DFT results

Calculations on Na2Ge3P3 (20-1) (space group C2/m) with r²SCAN yield a surface formation energy of 0.39 J m⁻².
With r²SCAN+rVV10, we obtain for orthorhombic AlTaO4 (010) on tetragonal HgCdTe2 (001) [zincblende (100)] a work per unit area to separate the interface into two free surfaces of 0.47 J m⁻², a minimum distance across the interface d_min of 2.60 angstrom and a potential step due to the interface dipole of 0.71 eV.
Calculations on In2GeS5 (space group P1) with GGA-PBEsol yield a directional harmonic mean hole mass ⟨1/mh*⟩⁻¹ of 0.622 m0.
With HSE, we obtain for BaCdS2O8 (space group R-3) a calculated bandgap of 6.56 eV.
Calculations on a cubic ZrO2 (110)/orthorhombic Zn2SnO4 (010) [spinel (110)] junction, fit 3 with r²SCAN+rVV10 with HSE06 band edges yield a barrier height for holes going from ZrO2 to Zn2SnO4 of -0.809 eV and a barrier height for electrons going from Zn2SnO4 to ZrO2 of 1.37 eV.
Calculations on wurtzite AlN (space group P63mc) with HSE yield a calculated min. direct gap of 5.62 eV, a crystallographic density Dx of 3.28 g cm⁻³ and a formation energy with respect to competing phases of -1506 meV/atom. When it is measured, the band gap is 6.2 eV (adamantine, 300 K) and the density is 3.23 g/cm³ (typical polycrystalline ceramic).
Calculations on beta-oxygen with rVV10 (remark: doubtful: two programs disagree under rVV10) yield a mean atomic volume of 17.7 Å3/atom.
With r²SCAN+rVV10, we obtain for CaIn2As2 (space group R-3m) (remark: without LO-TO splitting) a highest-frequency Γ mode without LO–TO splitting of 216 1/cm.
Calculations on Ga3AlPAs3 (space group Amm2) (+0.75% (001) biaxial strain) with r²SCAN yield an E_strained − E_unstrained of 0.988 meV/atom and a mean in-plane stress σ∥ (positive = tensile) of 0.944 GPa.
Calculations on NbRuPtCu (space group Pmmm) with r²SCAN yield a (ρλ)_max (worst transport axis) of 26.2 ×10⁻¹⁶ Ω m².
Calculations on Pb2MnTeO6 (space group Fm-3m) with r²SCAN+SOC yield a magnetic anisotropy energy density of -0.11 MJ/m³ and a magnetocrystalline anisotropy (MCA) of -0.091 meV per magnetic atom.
Calculations on USc2C3 (space group Immm) with HSE yield a calculated min. direct gap of 0.22 eV, a calculated fundamental gap including spin–orbit effects of 0.07 eV and a calculated direct gap Eg,dir with spin-orbit coupling included of 0.07 eV.
With r²SCAN+U, we obtain for Li4PuO5 (space group I4/m) a magnetic moment per atom of 0.00 μ_B/atom.
With r²SCAN, we obtain for Ag2ZrTeO6 (space group R-3) an electron polaron coupling constant α of 1.37, an electron-polaron binding energy Eb of 96 meV, an e⁻ polaron eff. mass of 0.45 m0, a Frohlich coupling strength for holes of 3.97, a polaron binding energy for holes of 287 meV and a mean polar LO phonon energy of 69 meV.
With r²SCAN, we obtain for Co3RhAl4 (space group P4/mmm) a Co 3d PDOS per atom integrated over occupied states of 8.1, a Co 3d-band center vs. EF (occupied states) of -1.89 eV, a Rh 4d PDOS per atom integrated over occupied states of 8.5, a Rh 4d-band center vs. EF (occupied states) of -3.38 eV, an Al 3p PDOS per atom integrated over occupied states of 2.3 and an Al 3p-band center vs. EF (occupied states) of -4.37 eV.
Calculations on C4H5N3O5 (space group P-1) (+1.5% (001) biaxial strain) with DFT-LDA yield a calculated bandgap of 2.72 eV.
With HSE, we obtain for C12H18O4 (space group Cc) a calculated bandgap of 4.73 eV.
With r²SCAN, we obtain for LaCr2P2 (space group I4/mmm) a real permittivity ε′ at 633 nm of 5.4 and an imaginary dielectric function ε2(633 nm) of 17.
With r²SCAN, we obtain for Pb5V3O12Cl (space group P63/m) an O 2p PDOS per atom integrated over occupied states of 4.8, an oxygen 2p band centre (filled states only, valence band top at zero) of -2.57 eV, a Cl 3p PDOS per atom integrated over occupied states of 5.5 and a chlorine 3p band centre (filled states only, valence band top at zero) of -1.70 eV.
Calculations on the Sb self-interstitial (Sb_i) in ordered Ga0.8Al0.2Sb (space group R3m) (under the most favorable growth conditions for the defect) with r²SCAN+rVV10 with HSE06 band edges yield a formation energy at the VBM for charge state +1 of 2.80 eV, a formation energy at the VBM for charge state 0 of 3.19 eV and a formation energy at the VBM for charge state -1 of 3.64 eV.
With HSE06+SOC, we obtain for the junction between Si0.375Ge0.53125Sn0.09375 and Ge (substrate: Ge(001)) a barrier height for electrons going from Si0.375Ge0.53125Sn0.09375 to Ge of 0.072 eV, a barrier height for holes going from Si0.375Ge0.53125Sn0.09375 to Ge of -0.139 eV, a calculated Eg(Si0.375Ge0.53125Sn0.09375) of 0.783 eV and a calculated Eg(Ge) of 0.716 eV.
Calculations on Bi6S2Te7 (space group C2/m) with HSE06+D3(BJ) yield a calculated bandgap of 0.80 eV.
With r²SCAN, we obtain for amorphous Fe70Hf20W10 (remark: a learned potential made the glass) a dens. of 10.966 g cm⁻³, a mean coordination of 12.625, a bond length (mean) of 2.725 angstrom and an energy of formation ΔEf of 0.103 eV per atom.
Calculations on the O self-interstitial (O_i) in K2AgSb3O9 (space group Pn-3) with r²SCAN with HSE06 band edges (remark: further charges may be stable) yield a transition level ε(+/0) measured from the VBM of 1.02 eV, a donor ionization energy (+/0) of 1.90 eV, an acceptor ionization energy (0/−) of 1.28 eV and a transition level ε(0/−) measured down from the CBM of 1.64 eV.
Calculations on CsBa2IO6 (space group R-3) with r²SCAN yield an energy separation between the two highest valence bands of 0.15 eV.
With r²SCAN+rVV10 shifted to the HSE06 gap, we obtain for Cs2Au2P2S6 (space group C2/m) a long-wavelength refractive index of 2.23, an ε∞ of 4.96, a refractive index at 589 nm of 2.33, a Δn(λ → ∞) of 0.136, a birefringence Δn at 589 nm of 0.160 and a direct absorption onset at α = 1 μm⁻¹ of 3.19 eV.
With r²SCAN+U, we obtain for Sr2FeScO5 (space group Cmc21) a bulk-to-shear modulus ratio of 1.78, a longitudinal sound velocity of 6.27 km s⁻¹, a transverse acoustic velocity of 3.56 km s⁻¹, a Debye velocity of 3.95 km s⁻¹, a Debye temperature (ΘD) of 496 K and a minimum lattice thermal conductivity κ_min of 1.3 W/m·K.
Calculations on Ti2RuRh (110) (space group Fm-3m) (slab thickness = 4.3 Å) with r²SCAN yield an electronic density of states near the Fermi level (within about 0.2 eV) of 0.790 states/eV per atom.
With r²SCAN, we obtain for Pt4B (space group P4/nmm) (remark: elastically unstable) a single-crystal elastic constant C11 of 342 GPa, a single-crystal elastic constant C12 of 323 GPa, a single-crystal elastic constant C13 of 156 GPa, a single-crystal elastic constant C33 of 454 GPa, a single-crystal elastic constant C44 of -31.2 GPa and a single-crystal elastic constant C66 of 219 GPa.
Calculations on MgCu4Au (space group F-43m) with r²SCAN yield an absorptive part of the interband relative permittivity at 0.5 eV of 105, an absorptive part of the interband relative permittivity at 0.75 eV of 75, an absorptive part of the interband relative permittivity at 1 eV of 30, an absorptive part of the interband relative permittivity at 1.25 eV of 26, an absorptive part of the interband relative permittivity at 1.5 eV of 16 and an absorptive part of the interband relative permittivity at 2 eV of 10.
With DD-RSH-CAM, we obtain for antisite Hg on the Mg sublattice (HgMg) in ordered Mg0.75Hg0.25Te (space group P-43m) (remark: further charges may be stable) a transition level ε(2+/0) measured from the VBM of 0.26 eV and a transition level ε(2+/0) measured down from the CBM of 2.26 eV.
With r²SCAN+rVV10, we obtain for BaBiSe2F (space group P4/nmm) an E_hull of 26 meV/atom, an atomization energy per atom of 4.18 eV per atom, a crystallographic density Dx of 6.49 g cm⁻³ and a heat of formation with spin-orbit effects included of -1.923 eV per atom.